First-principles data

Calculations on Ca2Pt2Sn3 [C2/m, No. 12] with r2SCAN meta-GGA yield an energy above the convex hull of 104 meV atom⁻¹, a cohesive energy Ec of 4.38 eV atom⁻¹, a total DOS at the Fermi energy of 0.40 per eV per atom, a γ_band of 6.65 mJ/(mol K²), a calculated density of 8.51 g/cm^3 and a ΔEf with SOC of -0.745 eV atom⁻¹. In experiments on CaHfO3 (Pnma), the linear thermal expansion coefficient is 7 10⁻⁶/K (283 to 1573 K) and the standard entropy is 100.5 J/(mol K) (298 K). Calculations on CaHfO3 [R-3] with DFT (PBEsol) yield a wavenumber of the lowest-lying optical phonon at the Brillouin zone centre (negative if imaginary) of 123.7 cm⁻¹, an isotropically averaged linear thermal expansion coefficient (TEC) at room temperature of 6.937 ppm/K, a Grüneisen γ(300 K) of 1.145, an isobaric heat capacity Cp at room temperature of 99.30 J/(mol K) and a third-law entropy at 298.15 K of 100.10 J/(mol K). Calculations on GeSiC2 [R3m, No. 160] with PET-OMAD-S (machine-learned potential) yield a wavenumber of the lowest-lying optical phonon at the Brillouin zone centre (negative if imaginary) of 202.2 cm⁻¹, an isotropically averaged linear thermal expansion coefficient (TEC) at room temperature of 3.063 ppm/K, an in-plane (⊥ c) coefficient of linear thermal expansion at room temperature of 2.872 ppm/K, a c-axis coefficient of thermal expansion (CTE) at room temperature of 3.446 ppm/K, a Grüneisen γ(300 K) of 0.791 and an isobaric heat capacity Cp at room temperature of 60.84 J/(mol K). With r2SCAN meta-GGA, we obtain for Sr2Mg5As3N2 [I4/mmm, No. 139] an energy above the convex hull of 103 meV atom⁻¹, a cohesive energy Ec of 3.51 eV atom⁻¹, a total DOS at the Fermi energy of 0.35 per eV per atom, a γ_band of 9.7 mJ/(mol K²) and a calculated density of 4.06 g/cm^3. With PET-MAD, harmonic, on a structure that the potential relaxed and DFT didn't, we obtain for BaZn3O4 [Pmn21, No. 31] a MLIP ratio of the top to the bottom of the first phonon gap (1 if gapless) of 1.1, a zero-point energy from a machine-learned potential of 52.8 meV atom⁻¹ and a vibrational entropy at 298 K from a machine-learning potential of 197.6 J/(mol K). Calculations on CrPt6Ga [P4/mmm] with r2SCAN meta-GGA yield an energy above the convex hull of 20 meV atom⁻¹, a cohesive energy Ec of 5.44 eV atom⁻¹, a total DOS at the Fermi energy of 1.16 per eV per atom, a γ_band of 21.92 mJ/(mol K²), a calculated density of 18.02 g/cm^3 and a ΔEf with SOC of -0.366 eV atom⁻¹. Calculations on Sr3In8Sn3 [Immm, No. 71] with r2SCAN meta-GGA yield an energy above the convex hull of 42 meV atom⁻¹, a cohesive energy Ec of 2.84 eV atom⁻¹, a total DOS at the Fermi energy of 0.34 per eV per atom, a γ_band of 11.3 mJ/(mol K²), a calculated density of 6.29 g/cm^3 and a ΔEf with SOC of -0.385 eV atom⁻¹. With r2SCAN+rVV10, we obtain for Ag4TiTe4 [I-42m, No. 121] a heat capacity at 50 K and constant volume of 112.5 J/(mol K), a heat capacity at 100 K and constant volume of 175.5 J/(mol K), a heat capacity at 200 K and constant volume of 208.8 J/(mol K), a heat capacity at 298 K and constant volume of 216.9 J/(mol K), a heat capacity at 600 K and constant volume of 222.3 J/(mol K) and a heat capacity at 1000 K and constant volume of 224.1 J/(mol K). With r2SCAN meta-GGA, we obtain for Ti5B6 [Cmmm] a vib. entropy (50 K) of 1 J/(mol K), a vib. entropy (100 K) of 14 J/(mol K), a vib. entropy (200 K) of 72 J/(mol K), a vib. entropy (298 K) of 134 J/(mol K), a vib. entropy (600 K) of 287 J/(mol K) and a vib. entropy (1000 K) of 418 J/(mol K). Calculations on BaRuGa6 [P4/mmm, No. 123] with PBEsol+DMFT yield an electronic specific heat coefficient Cel/T of 8.888 mJ/(mol K²). Calculations on Ba2IrPdIn4 [Amm2] with r2SCAN meta-GGA yield an energy above the convex hull of 0.0 meV atom⁻¹, a cohesive energy Ec of 3.71 eV atom⁻¹, a total DOS at the Fermi energy of 0.46 per eV per atom, a γ_band of 8.64 mJ/(mol K²), a calculated density of 8.02 g/cm^3 and a ΔEf with SOC of -0.591 eV atom⁻¹. Calculations on MgYScNi2 [I-4m2, No. 119] (on the lattice of MgYScPt2) with PBEsol+DMFT yield an electronic specific heat coefficient Cel/T of 12.035 mJ/(mol K²). With r2SCAN meta-GGA, we obtain for V3Mo3Si2 [Pmm2, No. 25] an energy above the convex hull of 30 meV atom⁻¹, a cohesive energy Ec of 5.52 eV atom⁻¹, a total DOS at the Fermi energy of 0.37 per eV per atom, a γ_band of 7.04 mJ/(mol K²) and a calculated density of 7.54 g/cm^3. Calculations on La2Pt2In [Cmmm] with r2SCAN meta-GGA yield an energy above the convex hull of 36 meV atom⁻¹, a cohesive energy Ec of 5.46 eV atom⁻¹, a total DOS at the Fermi energy of 0.60 per eV per atom, a γ_band of 7.10 mJ/(mol K²), a calculated density of 10.18 g/cm^3 and a ΔEf with SOC of -1.103 eV atom⁻¹. Calculations on CoCuAl2 [P4/mmm, No. 123] with PBEsol+DMFT yield an electronic specific heat coefficient Cel/T of 7.088 mJ/(mol K²). Calculations on ZrNbN2 [C2/m, No. 12] with PBEsol+DMFT yield an electronic specific heat coefficient Cel/T of 4.628 mJ/(mol K²). With PBEsol+DMFT, we obtain for Ru4IrCoSi2 [P-4m2, No. 115] an electronic specific heat coefficient Cel/T of 31.376 mJ/(mol K²). Calculations on SrPt2 [Fd-3m, No. 227] with r2SCAN meta-GGA yield a vib. entropy (50 K) of 18.9 J/(mol K), a vib. entropy (100 K) of 52.8 J/(mol K), a vib. entropy (200 K) of 98.7 J/(mol K), a vib. entropy (298 K) of 127.5 J/(mol K), a vib. entropy (600 K) of 179.1 J/(mol K) and a vib. entropy (1000 K) of 217.2 J/(mol K). Measurements on Cu2SnS3 (cubic, F-43m) find a density of 4.68 g/cm³ (directly measured). Measurements on Cu2SnS3 (phase not stated) find a formation enthalpy of -242.6 kJ/mol (298 K, EMF). Calculations on Cu2SnS3 [Fdd2, No. 43] with r2SCAN meta-GGA yield an energy above the convex hull of 21 meV atom⁻¹, a cohesive energy Ec of 3.74 eV atom⁻¹, a total DOS at the Fermi energy of 0.009 per eV per atom, a γ_band of 0.12 mJ/(mol K²), a calculated density of 4.74 g/cm^3 and a ΔEf with SOC of -0.417 eV atom⁻¹. With r2SCAN meta-GGA, we obtain for YHf2Rh3 [P4/mmm] an energy above the convex hull of 10 meV atom⁻¹, a cohesive energy Ec of 6.44 eV atom⁻¹, a total DOS at the Fermi energy of 0.75 per eV per atom, a γ_band of 10.62 mJ/(mol K²), a calculated density of 11.41 g/cm^3 and a ΔEf with SOC of -0.916 eV atom⁻¹. Calculations on Ti3CAs [Cmcm, No. 63] with r2SCAN meta-GGA yield an energy above the convex hull of 0.0 meV atom⁻¹, a cohesive energy Ec of 5.94 eV atom⁻¹, a total DOS at the Fermi energy of 0.46 per eV per atom, a γ_band of 5.45 mJ/(mol K²) and a calculated density of 5.59 g/cm^3. Calculations on Cr4CoNiB4 [Pmmm, No. 47] (-1% biaxial strain in the (100) plane) with PBEsol+DMFT yield an electronic specific heat coefficient Cel/T of 21.90 mJ/(mol K²). With r2SCAN meta-GGA, we obtain for CuZr2Se4 [Fd-3m, No. 227] an energy above the convex hull of 54 meV atom⁻¹, a cohesive energy Ec of 4.92 eV atom⁻¹, a total DOS at the Fermi energy of 0.46 per eV per atom, a γ_band of 7.63 mJ/(mol K²) and a calculated density of 5.76 g/cm^3. With r2SCAN meta-GGA, we obtain for Y3IrAu2In3 [P-62m] an energy above the convex hull of 0.0 meV atom⁻¹, a cohesive energy Ec of 4.58 eV atom⁻¹, a total DOS at the Fermi energy of 0.60 per eV per atom, a γ_band of 12.60 mJ/(mol K²), a calculated density of 9.90 g/cm^3 and a ΔEf with SOC of -0.879 eV atom⁻¹.